* Sc₃IrAu₂ [P4/mmm, no. 123]: r2SCAN ΔE_hull 15 meV atom⁻¹, crystal binding energy relative to isolated atoms 5.28 eV/atom, density of states at the Fermi energy 0.60 per eV per atom, bare electronic specific heat coefficient γ 8.46 mJ/(mol K²), density 10.84 g/cm3, DFT+SOC formation energy -0.951 eV/atom
* Pt₂CuGe [Fmmm, no. 69]: r2SCAN ΔE_hull 78 meV atom⁻¹, crystal binding energy relative to isolated atoms 5.05 eV/atom, density of states at the Fermi energy 0.26 per eV per atom, bare electronic specific heat coefficient γ 2.48 mJ/(mol K²), density 15.34 g/cm3, DFT+SOC formation energy -0.242 eV/atom